Calculated properties

rigid-ion Morse (force field) run on Ti₂CaBaO₆ (space group Cm) (remark: doubtful) finished: volume of the conventional unit cell = 242.3 Å³, number of atoms in the cell = 20
r²SCAN run on SnRh₅Ba₅ (space group P6̄m2) finished: volume of the conventional unit cell = 320.1 Å³, number of formula units Z = 1
PBEsol run on AlGa₂Sb₃ (space group P3m1) finished: volume of the conventional unit cell = 173.0 Å³, number of atoms in the cell = 6, volume per atom = 28.83 Å³
r²SCAN run on Bi₂Tl₂Ca (space group I4/mmm) finished: volume of the conventional unit cell = 337.2 Å³, number of formula units Z = 2
PBE run on Fe₃Mn₃Ge₂ (space group R3̄m) (remark: doubtful) finished: volume of the conventional unit cell (hexagonal axes) = 283.6 Å³, number of formula units Z = 3, volume per atom = 11.82 Å³
PBEsol run on Al₂CuAgO₄ (space group P6̄m2) finished: volume of the conventional unit cell (8 atoms) = 83.55 Å³, volume per atom = 10.44 Å³
r²SCAN run on SnIn₂ZnP₄ (space group I4̄2m) finished: volume of the conventional unit cell = 386.6 Å³, number of atoms in the cell = 16, volume per atom = 24.16 Å³
r2SCAN+U run on Al₇Ni₃Yb₆O₂₄ (space group I4₁/a) finished: volume of the conventional unit cell = 1715 Å³, number of formula units Z = 4, volume per atom = 10.72 Å³
MACE-MPA-0 (machine-learned potential) run on Sr2HfZrO6 (space group Pmna) finished: volume of the conventional unit cell (20 atoms) = 283.6 Å³, volume per atom = 14.18 Å³
PET-OMat-S (machine-learned potential) run on SnNbTiC (space group P6̄m2) finished: volume of the conventional unit cell = 124.0 Å³, number of formula units Z = 2, volume per atom = 15.50 Å³
PBEsol run on TlScCs₂Cl₆ (space group Fm3̄m) finished: volume of the conventional unit cell (40 atoms) = 1304 Å³
WC run on Al₃GaZn₂O₈ (space group R3̄m) finished: volume of the conventional unit cell (hexagonal axes) = 412.1 Å³, number of formula units Z = 3